DFT results

1. Be6BCl3F12 in #166: r2SCAN cell volume (hexagonal axes) 2111 Å³, number of formula units Z 6
2. LiSr6La2V3O16 in #2: r2SCAN+U cell volume V 741.4 Å³, number of atoms in the cell 56, volume per atom 13.24 Å³
3. ZnCd5S5Se in #3: r2SCAN+D3(BJ)-ATM volume of the conventional unit cell (Z = 1) 294.5 Å³
4. La4CoSn8 in Pmm2: r2SCAN cell volume 368.4 Å³, number of formula units Z 1, volume per atom 28.34 Å³